DFT results

HSE06 hybrid DFT run on amorphous Si2N2O, Au on Si's site (remark: this method missed its lab check in oxides; a learned potential made the glass; only 3 of 6 sites gave a value) finished: spread (1σ) across sites of the vertical defect level above Ev for charge 0 to -1 = 0.41 eV, spread (1σ) across sites of the vertical defect level above Ev for charge -1 to 0 = 0.43 eV
HSE06 hybrid DFT run on Si42.86N57.14 glass, Fe(i) defect (remark: this method missed its lab check in oxides; a learned potential made the glass; only 2 of 6 sites gave a value) finished: spread (1σ) across sites of the vertical defect level above Ev for charge +1 to 0 = 0.16 eV
HSE06 hybrid DFT run on Y40O60 glass, H(O) defect (remark: this method missed its lab check; a learned potential made the glass) finished: spread (1σ) across sites of the vertical defect level above Ev for charge 0 to +1 = 0.55 eV, spread (1σ) across sites of the vertical defect level above Ev for charge -1 to 0 = 0.33 eV
HSE06 hybrid DFT run on Hf18.18Si18.18N18.18O45.45 glass, Ni(Si) defect (remark: this method missed its lab check in oxides; a learned potential made the glass) finished: spread (1σ) across sites of the vertical defect level above Ev for charge -1 to -2 = 0.18 eV, spread (1σ) across sites of the vertical defect level above Ev for charge -2 to -1 = 0.33 eV, spread (1σ) across sites of the vertical defect level above Ev for charge -3 to -2 = 0.56 eV
HSE06 hybrid DFT run on Ge33.33O66.67 glass, O(i) defect (remark: this method missed its lab check; a learned potential made the glass; often inside a band) finished: spread (1σ) across sites of the vertical defect level above Ev for charge -1 to -2 = 0.90 eV
HSE06 hybrid DFT run on La40O60 glass, Sn(La) defect (remark: this method missed its lab check; a learned potential made the glass) finished: spread (1σ) across sites of the vertical defect level above Ev for charge 0 to +1 = 0.35 eV, spread (1σ) across sites of the vertical defect level above Ev for charge 0 to -1 = 0.23 eV, spread (1σ) across sites of the vertical defect level above Ev for charge -1 to 0 = 0.36 eV